G0W0@r2SCAN+U run on Mg1 Mo2 O4 (#227), start: r²SCAN+U finished: band gap by G0W0 from r2SCAN+U = 3.29 eV, least direct gap within one spin by G0W0 from r2SCAN+U = 3.29 eV, splitting of the conduction edge between the spins by G0W0 from r2SCAN+U = 0.00 eV, splitting of the valence edge between the spins by G0W0 from r2SCAN+U = 0.00 eV